Simulation summary

Within hybrid DFT (HSE06), MoMn2Al5 (I4/mmm) ([100] axis strained by -4.5%, remaining dimensions unchanged) is found to have a net magnetic moment of 0.8 μB per atom.

AgScTe2 (C2/m) was studied in hybrid DFT (HSE06), where its net magnetic moment equals 0.0 μB per atom.

Within DFT (r2SCAN), Zr2GeTe (P63/mmc) is found to have a net magnetic moment of 0.0 μB per atom.

Lu3Co2Zn (P4/mmm) was studied in LDA+U, where its net magnetic moment equals 0.0 μB per atom.

natrochalcite-type NaNi2Mo2O10H3 was studied in r2SCAN+U, where its net magnetic moment equals 0.0 μB per atom.

Within DFT (r2SCAN), TiW3Fe8 (P3m1) is found to have a net magnetic moment of 1.6 μB per atom.

Within r2SCAN+rVV10, Rb2CuMnS4 (Fddd) is found to have a net magnetic moment of 0.2 μB per atom.

Mg3Ga (Pm-3m) was studied in DFT (r2SCAN), where its net magnetic moment equals 0.0 μB per atom.